DFT results

- Ho₂CdGe₂ [P4/mbm]: DFT (r2SCAN) (remark: metallic, and in good metals electrons carry most of the heat) electronic thermal conductivity by Wiedemann Franz at 300 K 19 W/(m K), bulk over shear modulus 1.54, longitudinal sound speed 4.18 km/s, transverse sound speed 2.46 km/s, mean sound speed 2.73 km/s, Debye temperature 291 K, minimum lattice thermal conductivity 0.65 W/(m K)
- orthorhombic BaTiO₃ (010)/β-KBiS₂ (101̄4) interface: r2SCAN+rVV10 with HSE06 band edges valence offset (film less substrate) -1.78 eV
- wurtzite ZnO [P63mc], Al on Zn's site: hybrid DFT (HSE06) (remark: shallow levels aren't counted) only stable charge 1 e
- Si₂ON₂ [Cmc2₁], La dopant on a Si site: r2SCAN with HSE06 band edges (remark: further charges may be stable) transition level above valence band (0/-1) 2.06 eV, transition level below conduction band (0/-1) 4.55 eV